With r2SCAN+rVV10, we obtain for P4/mbm Hf3Si2(110) on F-43m GaSb(110) a d_min (film–substrate) of 2.69 angstrom and an interface dipole (ID) of -0.50 eV. Calculations on Cmcm TaB(010) on R3m BaTiO3(11-20) with r2SCAN+rVV10 yield a d_min (film–substrate) of 1.90 angstrom and an interface dipole (ID) of 0.89 eV. With r2SCAN+rVV10, we obtain for the cubic CoSi2(111)/tetragonal PbTiO3(100) interface a d_min (film–substrate) of 1.70 angstrom and an interface dipole (ID) of 1.58 eV. Calculations on the half-Heusler YPtSb(110)/tetragonal Pb2ZrTiO6(100) [perovskite (110)] interface with r2SCAN+rVV10 yield a d_min (film–substrate) of 2.17 angstrom. With r2SCAN+rVV10, we obtain for the cubic HfN(100)/zircon-type YVO4(110) interface a d_min (film–substrate) of 2.05 angstrom and an interface dipole (ID) of -2.48 eV. Calculations on the hexagonal CuS(0001)/cubic SrTiO3(100) interface with r2SCAN+rVV10 yield a d_min (film–substrate) of 2.07 angstrom and an interface dipole (ID) of -0.171 eV. Calculations on the cubic TiIr3(100)/tetragonal NbAs(001) interface with r2SCAN+rVV10 yield a d_min (film–substrate) of 2.42 angstrom. With r2SCAN+rVV10, we obtain for the tetragonal ZnSiAs2(100)/cubic AlP(100) interface, fit 2 a closest approach of atoms across the junction of 2.31 angstrom and an interfacial dipole step Δ_dip of -0.43 eV. Calculations on the trigonal GeO2(10-11)/orthorhombic GeSe(100) interface with r2SCAN+rVV10 yield a d_min (film–substrate) of 1.79 angstrom. Calculations on the rhombohedral PtTe(0001)/trigonal ZrS2(0001) interface with r2SCAN+rVV10 yield a d_min (film–substrate) of 3.38 angstrom and an interface dipole (ID) of -0.70 eV. With r2SCAN+rVV10, we obtain for the monoclinic NbSb2(20-1)/orthorhombic BeSiN2(100) interface a d_min (film–substrate) of 2.19 angstrom and an interface dipole (ID) of 0.33 eV. With r2SCAN+rVV10, we obtain for the A15 Nb3Te(110)/polar orthorhombic ZrO2(110) interface a d_min (film–substrate) of 2.09 angstrom and an interface dipole (ID) of 0.978 eV. With r2SCAN+rVV10, we obtain for the cubic InP(100)/tetragonal CdSnP2(100) interface, fit 2 a closest approach of atoms across the junction of 2.49 angstrom. With r2SCAN+rVV10, we obtain for the hexagonal Pt2B(0001)/cubic Si(111) interface a d_min (film–substrate) of 2.37 angstrom. Calculations on the cubic VFeSb(110)/cuprite Cu2O(110) interface with r2SCAN+rVV10 yield a d_min (film–substrate) of 1.90 angstrom and an interface dipole (ID) of 0.326 eV. Calculations on Fm-3m Au(111) on Fm-3m Li3Sb(111), fit 2 with r2SCAN+rVV10 yield a d_min (film–substrate) of 2.50 angstrom and an interface dipole (ID) of 2.45 eV.